First-principles data

Within r2SCAN+rVV10 with HSE06 band edges, a F substitutional on O in PdGeO4 in C2/m, No. 12 (site 4i at 0.11 0 0.38) (remark: further charges may be stable) is found to have a no-phonon line energy for hole trapping by the defect in charge state 0 of 2.03 eV, a reorganization energy for hole capture by the q = 0 defect of 0.81 eV, an avg. phonon energy (h⁺ capture at q = 0) of 49 meV, a lower-bound Huang-Rhys factor for capture of a hole by the defect with charge 0 of 16.5, a classical activation barrier to radiationless hole capture at a centre of charge 0 of 0.46 eV and an E_em (radiative h⁺ capture, initial charge 0) of 1.22 eV.

Within r2SCAN with HSE06 band edges, a N substitutional on O in Sr2MgTeO6 in C2/m, No. 12 (site 8j at 0.02 0.26 0.28) is found to have a no-phonon line energy for hole trapping by the defect in charge state -1 of 2.37 eV, a reorganization energy for hole capture by the q = -1 defect of 1.13 eV, an avg. phonon energy (h⁺ capture at q = -1) of 53 meV, a lower-bound Huang-Rhys factor for capture of a hole by the defect with charge -1 of 21.4, a classical activation barrier to radiationless hole capture at a centre of charge -1 of 0.34 eV and an E_em (radiative h⁺ capture, initial charge -1) of 1.24 eV.

A Ga substitutional on Ge in orthorhombic germanium disulfide (site 8a at 0 0 0) was studied in r2SCAN+rVV10 with HSE06 band edges (remark: further charges may be stable), where its zero-phonon transition energy for electron capture by the q = 0 defect equals 2.44 eV, its reorganization energy for electron capture by the q = 0 defect equals 0.86 eV, its ⟨ħω⟩ (e⁻ capture, initial q = 0) equals 27 meV, its lower bound on the Huang–Rhys factor S for electron capture in charge state 0 equals 31.4, its configuration-coordinate crossing-point barrier for electron capture by the 0 charge state equals 0.73 eV and its E_em (radiative e⁻ capture, initial charge 0) equals 1.58 eV.

A Mg substitutional on Dy in DyAl3Cl12 in P3112, No. 151 was studied in r2SCAN+rVV10 with HSE06 band edges, where its zero-phonon transition energy for electron capture by the q = 0 defect equals 4.48 eV, its reorganization energy for electron capture by the q = 0 defect equals 1.54 eV, its ⟨ħω⟩ (e⁻ capture, initial q = 0) equals 34 meV, its configuration-coordinate crossing-point barrier for electron capture by the 0 charge state equals 1.40 eV, its E_em (radiative e⁻ capture, initial charge 0) equals 2.94 eV and its FWHM at 300 K of the luminescence from electron capture by a centre of charge 0 equals 0.71 eV.

Within r2SCAN with HSE06 band edges, a S self-interstitial in Y4N2S3 in Pnnm, No. 58 (remark: further charges may be stable) is found to have a no-phonon line energy for hole trapping by the defect in charge state -2 of 1.20 eV.

Within r2SCAN+rVV10 with HSE06 band edges, Ta on the Cu site in copper tantalum telluride in P-43m, No. 215 is found to have a zero-phonon transition energy for electron capture by the q = +1 defect of 0.93 eV, a reorganization energy for electron capture by the q = +1 defect of 0.02 eV, an E_em (radiative e⁻ capture, initial charge +1) of 0.90 eV and a FWHM at 300 K of the luminescence from electron capture by a centre of charge +1 of 0.08 eV.

Within r2SCAN with HSE06 band edges, a Be substitutional on Al in Mg3Al14O24 in Cm, No. 8 (site 2a at 0.67 0 0.67) (remark: further charges may be stable) is found to have a zero-phonon transition energy for electron capture by the q = 0 defect of 4.49 eV, a reorganization energy for electron capture by the q = 0 defect of 1.54 eV, a ⟨ħω⟩ (e⁻ capture, initial q = 0) of 78 meV, a lower bound on the Huang–Rhys factor S for electron capture in charge state 0 of 19.8, a configuration-coordinate crossing-point barrier for electron capture by the 0 charge state of 1.40 eV and an E_em (radiative e⁻ capture, initial charge 0) of 2.94 eV.

Within r2SCAN with HSE06 band edges, a C substitutional on N in Li8N2Se in I41md, No. 109 is found to have a no-phonon line energy for hole trapping by the defect in charge state -1 of 2.13 eV, a reorganization energy for hole capture by the q = -1 defect of 0.62 eV, an avg. phonon energy (h⁺ capture at q = -1) of 66 meV, a lower-bound Huang-Rhys factor for capture of a hole by the defect with charge -1 of 9.3, a classical activation barrier to radiationless hole capture at a centre of charge -1 of 0.93 eV and an E_em (radiative h⁺ capture, initial charge -1) of 1.52 eV.

Within r2SCAN with HSE06 band edges, a S substitutional on F in Ba3NF3 in P21/m, No. 11 (site 2e at 0.65 0.25 0.61) (remark: further charges may be stable) is found to have a zero-phonon transition energy for electron capture by the q = 0 defect of 1.54 eV, a reorganization energy for electron capture by the q = 0 defect of 0.68 eV, a ⟨ħω⟩ (e⁻ capture, initial q = 0) of 28 meV, a lower bound on the Huang–Rhys factor S for electron capture in charge state 0 of 24.5, a configuration-coordinate crossing-point barrier for electron capture by the 0 charge state of 0.27 eV and an E_em (radiative e⁻ capture, initial charge 0) of 0.86 eV.

A Cs vacancy defect in CsPrS2 in R-3m, No. 166 was studied in r2SCAN+rVV10 with HSE06 band edges (remark: further charges may be stable), where its zero-phonon transition energy for electron capture by the q = 0 defect equals 2.60 eV, its reorganization energy for electron capture by the q = 0 defect equals 0.45 eV, its ⟨ħω⟩ (e⁻ capture, initial q = 0) equals 23 meV, its lower bound on the Huang–Rhys factor S for electron capture in charge state 0 equals 19.2, its configuration-coordinate crossing-point barrier for electron capture by the 0 charge state equals 2.61 eV and its E_em (radiative e⁻ capture, initial charge 0) equals 2.16 eV.

P on the Al site in zincblende aluminum phosphide in F-43m, No. 216 was studied in HSE06, where its no-phonon line energy for hole trapping by the defect in charge state +1 equals 1.27 eV, its reorganization energy for hole capture by the q = +1 defect equals 0.33 eV, its avg. phonon energy (h⁺ capture at q = +1) equals 43 meV, its lower-bound Huang-Rhys factor for capture of a hole by the defect with charge +1 equals 7.6, its classical activation barrier to radiationless hole capture at a centre of charge +1 equals 0.68 eV and its E_em (radiative h⁺ capture, initial charge +1) equals 0.94 eV.

V on Nb's site in monoclinic AlNbO4 in C2/m was studied in r2SCAN with HSE06 band edges (remark: Its formation energy is below zero at every Fermi level, so either the crystal takes up this defect in bulk, or a competing phase that would limit it isn't listed), where its no-phonon line energy for hole trapping by the defect in charge state -1 equals 3.25 eV, its reorganization energy for hole capture by the q = -1 defect equals 0.92 eV, its avg. phonon energy (h⁺ capture at q = -1) equals 88 meV, its lower-bound Huang-Rhys factor for capture of a hole by the defect with charge -1 equals 10.5, its classical activation barrier to radiationless hole capture at a centre of charge -1 equals 1.48 eV and its E_em (radiative h⁺ capture, initial charge -1) equals 2.33 eV.

Within r2SCAN with HSE06 band edges, N on the Ga site in CuAu-ordered Ga0.5Al0.5N is found to have a no-phonon line energy for hole trapping by the defect in charge state 0 of 2.15 eV, a reorganization energy for hole capture by the q = 0 defect of 1.27 eV, an avg. phonon energy (h⁺ capture at q = 0) of 36 meV, a lower-bound Huang-Rhys factor for capture of a hole by the defect with charge 0 of 35.3, a classical activation barrier to radiationless hole capture at a centre of charge 0 of 0.15 eV and an E_em (radiative h⁺ capture, initial charge 0) of 0.88 eV.

A S vacancy defect in Mg2HgS3 in Fdd2, No. 43 (site 16b at 0.01 0.08 0.88) was studied in r2SCAN with HSE06 band edges (remark: further charges may be stable), where its no-phonon line energy for hole trapping by the defect in charge state -2 equals 2.49 eV, its reorganization energy for hole capture by the q = -2 defect equals 0.61 eV, its avg. phonon energy (h⁺ capture at q = -2) equals 24 meV, its classical activation barrier to radiationless hole capture at a centre of charge -2 equals 1.47 eV, its E_em (radiative h⁺ capture, initial charge -2) equals 1.89 eV and its spectral width of the emission at T = 300 K (h⁺ capture, initial q = -2) equals 0.43 eV.

Within r2SCAN with HSE06 band edges, a Tm vacancy defect in Tm6UO12 in R-3, No. 148 is found to have a zero-phonon transition energy for electron capture by the q = -2 defect of 1.72 eV, a reorganization energy for electron capture by the q = -2 defect of 1.03 eV, a ⟨ħω⟩ (e⁻ capture, initial q = -2) of 43 meV, a lower bound on the Huang–Rhys factor S for electron capture in charge state -2 of 23.9, a configuration-coordinate crossing-point barrier for electron capture by the -2 charge state of 0.12 eV and an E_em (radiative e⁻ capture, initial charge -2) of 0.69 eV.

Within r2SCAN with HSE06 band edges, Rh on the Zn site in ZnRhF5 in C2/c, No. 15 (remark: further charges may be stable) is found to have a no-phonon line energy for hole trapping by the defect in charge state 0 of 1.78 eV, a reorganization energy for hole capture by the q = 0 defect of 0.85 eV, an avg. phonon energy (h⁺ capture at q = 0) of 37 meV, a classical activation barrier to radiationless hole capture at a centre of charge 0 of 0.26 eV, an E_em (radiative h⁺ capture, initial charge 0) of 0.94 eV and a spectral width of the emission at T = 300 K (h⁺ capture, initial q = 0) of 0.53 eV.

Within r2SCAN with HSE06 band edges, S on the Ga site in defect chalcopyrite zinc thiogallate (site 2c at 0 0.5 0.25) (remark: further charges may be stable) is found to have a zero-phonon transition energy for electron capture by the q = 0 defect of 1.72 eV, a reorganization energy for electron capture by the q = 0 defect of 0.43 eV, a ⟨ħω⟩ (e⁻ capture, initial q = 0) of 34 meV, a lower bound on the Huang–Rhys factor S for electron capture in charge state 0 of 12.3, a configuration-coordinate crossing-point barrier for electron capture by the 0 charge state of 0.99 eV and an E_em (radiative e⁻ capture, initial charge 0) of 1.30 eV.

Te on the Ti site in CaTiTeO6 in P312, No. 149 was studied in r2SCAN with HSE06 band edges (remark: further charges may be stable), where its no-phonon line energy for hole trapping by the defect in charge state 0 equals 2.87 eV, its reorganization energy for hole capture by the q = 0 defect equals 1.14 eV, its avg. phonon energy (h⁺ capture at q = 0) equals 61 meV, its classical activation barrier to radiationless hole capture at a centre of charge 0 equals 0.66 eV, its E_em (radiative h⁺ capture, initial charge 0) equals 1.73 eV and its spectral width of the emission at T = 300 K (h⁺ capture, initial q = 0) equals 0.68 eV.

A Zr self-interstitial in Lu4Zr3O12 in P1, No. 1 was studied in r2SCAN with HSE06 band edges, where its no-phonon line energy for hole trapping by the defect in charge state +3 equals 3.62 eV, its reorganization energy for hole capture by the q = +3 defect equals 1.07 eV, its avg. phonon energy (h⁺ capture at q = +3) equals 62 meV, its lower-bound Huang-Rhys factor for capture of a hole by the defect with charge +3 equals 17.1, its classical activation barrier to radiationless hole capture at a centre of charge +3 equals 1.52 eV and its E_em (radiative h⁺ capture, initial charge +3) equals 2.55 eV.

A B vacancy defect in HoMoB4 in Pbam, No. 55 (site 4h at 0.21 0.81 0.5) was studied in r2SCAN with HSE06 band edges (remark: further charges may be stable), where its no-phonon line energy for hole trapping by the defect in charge state 0 equals 0.27 eV, its reorganization energy for hole capture by the q = 0 defect equals 0.10 eV, its avg. phonon energy (h⁺ capture at q = 0) equals 46 meV, its lower-bound Huang-Rhys factor for capture of a hole by the defect with charge 0 equals 2.2 and its classical activation barrier to radiationless hole capture at a centre of charge 0 equals 0.08 eV.

Cl on O's site in TiSn3O8 in Immm (site 8m at 0.24 0 0.19) was studied in r2SCAN with HSE06 band edges (remark: further charges may be stable), where its no-phonon line energy for hole trapping by the defect in charge state 0 equals 3.14 eV, its reorganization energy for hole capture by the q = 0 defect equals 0.75 eV, its avg. phonon energy (h⁺ capture at q = 0) equals 74 meV, its lower-bound Huang-Rhys factor for capture of a hole by the defect with charge 0 equals 10.1, its classical activation barrier to radiationless hole capture at a centre of charge 0 equals 1.88 eV and its E_em (radiative h⁺ capture, initial charge 0) equals 2.38 eV.

Within r2SCAN with HSE06 band edges, a Mg substitutional on Y in yttrium scandate in Pnma, No. 62 is found to have a zero-phonon transition energy for electron capture by the q = 0 defect of 5.45 eV, a reorganization energy for electron capture by the q = 0 defect of 1.41 eV, a ⟨ħω⟩ (e⁻ capture, initial q = 0) of 57 meV, a lower bound on the Huang–Rhys factor S for electron capture in charge state 0 of 24.8, a configuration-coordinate crossing-point barrier for electron capture by the 0 charge state of 2.88 eV and an E_em (radiative e⁻ capture, initial charge 0) of 4.04 eV.

Within r2SCAN+rVV10 with HSE06 band edges, N on S's site in GeSb4S7 in P21/m (site 2e at 0.26 0.25 0.46) is found to have a zero-phonon transition energy for electron capture by the q = 0 defect of 1.23 eV, a reorganization energy for electron capture by the q = 0 defect of 0.51 eV, a ⟨ħω⟩ (e⁻ capture, initial q = 0) of 35 meV, a lower bound on the Huang–Rhys factor S for electron capture in charge state 0 of 14.7, a configuration-coordinate crossing-point barrier for electron capture by the 0 charge state of 0.25 eV and an E_em (radiative e⁻ capture, initial charge 0) of 0.72 eV.

Within r2SCAN with HSE06 band edges, a Zn vacancy defect in BiZn2VO6 in P-1, No. 2 (site 2i at 0.28 0.91 0.59) (remark: further charges may be stable) is found to have a zero-phonon transition energy for electron capture by the q = -1 defect of 2.72 eV, a reorganization energy for electron capture by the q = -1 defect of 0.88 eV, a ⟨ħω⟩ (e⁻ capture, initial q = -1) of 46 meV, a lower bound on the Huang–Rhys factor S for electron capture in charge state -1 of 19.4, a configuration-coordinate crossing-point barrier for electron capture by the -1 charge state of 0.96 eV and an E_em (radiative e⁻ capture, initial charge -1) of 1.84 eV.

W on the Sc site in ScWN3 in P21/m, No. 11 was studied in r2SCAN with HSE06 band edges, where its no-phonon line energy for hole trapping by the defect in charge state +2 equals 1.55 eV, its reorganization energy for hole capture by the q = +2 defect equals 0.26 eV, its avg. phonon energy (h⁺ capture at q = +2) equals 78 meV, its lower-bound Huang-Rhys factor for capture of a hole by the defect with charge +2 equals 3.3, its classical activation barrier to radiationless hole capture at a centre of charge +2 equals 1.65 eV and its E_em (radiative h⁺ capture, initial charge +2) equals 1.30 eV.

N on P's site in Zn7P10 in Fdd2 (site 16b at 0.04 0.44 0.86) was studied in r2SCAN with HSE06 band edges, where its no-phonon line energy for hole trapping by the defect in charge state -2 equals 1.73 eV, its reorganization energy for hole capture by the q = -2 defect equals 0.59 eV, its avg. phonon energy (h⁺ capture at q = -2) equals 26 meV, its classical activation barrier to radiationless hole capture at a centre of charge -2 equals 0.55 eV, its E_em (radiative h⁺ capture, initial charge -2) equals 1.14 eV and its spectral width of the emission at T = 300 K (h⁺ capture, initial q = -2) equals 0.43 eV.

Within r2SCAN with HSE06 band edges, Mg on Ba's site in Ba2MgSi2O7 in P-421m is found to have a zero-phonon transition energy for electron capture by the q = +1 defect of 4.97 eV, a reorganization energy for electron capture by the q = +1 defect of 1.25 eV, a ⟨ħω⟩ (e⁻ capture, initial q = +1) of 69 meV, a lower bound on the Huang–Rhys factor S for electron capture in charge state +1 of 18.2, a configuration-coordinate crossing-point barrier for electron capture by the +1 charge state of 2.78 eV and an E_em (radiative e⁻ capture, initial charge +1) of 3.72 eV.

Within r2SCAN with HSE06 band edges, N on Te's site in La2O2Te in I4/mmm is found to have a no-phonon line energy for hole trapping by the defect in charge state -1 of 1.57 eV, a reorganization energy for hole capture by the q = -1 defect of 0.81 eV, an avg. phonon energy (h⁺ capture at q = -1) of 26 meV, a lower-bound Huang-Rhys factor for capture of a hole by the defect with charge -1 of 31.5, a classical activation barrier to radiationless hole capture at a centre of charge -1 of 0.17 eV and an E_em (radiative h⁺ capture, initial charge -1) of 0.75 eV.

H at an interstitial site in BaLa2PtO5 in P4/mbm, No. 127 was studied in r2SCAN with HSE06 band edges, where its no-phonon line energy for hole trapping by the defect in charge state -1 equals 2.11 eV, its reorganization energy for hole capture by the q = -1 defect equals 0.89 eV, its avg. phonon energy (h⁺ capture at q = -1) equals 75 meV, its lower-bound Huang-Rhys factor for capture of a hole by the defect with charge -1 equals 11.9, its classical activation barrier to radiationless hole capture at a centre of charge -1 equals 0.42 eV and its E_em (radiative h⁺ capture, initial charge -1) equals 1.22 eV.

Within r2SCAN with HSE06 band edges, a N substitutional on O in Sr3Ga3SbSi2O14 in P321, No. 150 (site 6g at 0.09 0.22 0.77) is found to have a zero-phonon transition energy for electron capture by the q = 0 defect of 2.81 eV, a reorganization energy for electron capture by the q = 0 defect of 1.44 eV, a ⟨ħω⟩ (e⁻ capture, initial q = 0) of 49 meV, a lower bound on the Huang–Rhys factor S for electron capture in charge state 0 of 29.5, a configuration-coordinate crossing-point barrier for electron capture by the 0 charge state of 0.32 eV and an E_em (radiative e⁻ capture, initial charge 0) of 1.37 eV.

A Mg substitutional on Ga in Sr5Ga6O14 in P21/c, No. 14 (site 4e at 0.27 0.09 0.75) was studied in r2SCAN with HSE06 band edges, where its zero-phonon transition energy for electron capture by the q = 0 defect equals 3.39 eV, its reorganization energy for electron capture by the q = 0 defect equals 1.38 eV, its ⟨ħω⟩ (e⁻ capture, initial q = 0) equals 51 meV, its lower bound on the Huang–Rhys factor S for electron capture in charge state 0 equals 27.3, its configuration-coordinate crossing-point barrier for electron capture by the 0 charge state equals 0.72 eV and its E_em (radiative e⁻ capture, initial charge 0) equals 2.00 eV.

H at an interstitial site in zirconium tetrafluoride in P21/c, No. 14 was studied in r2SCAN with HSE06 band edges, where its no-phonon line energy for hole trapping by the defect in charge state 0 equals 6.39 eV, its reorganization energy for hole capture by the q = 0 defect equals 1.28 eV, its avg. phonon energy (h⁺ capture at q = 0) equals 83 meV, its lower-bound Huang-Rhys factor for capture of a hole by the defect with charge 0 equals 15.4, its classical activation barrier to radiationless hole capture at a centre of charge 0 equals 5.09 eV and its E_em (radiative h⁺ capture, initial charge 0) equals 5.11 eV.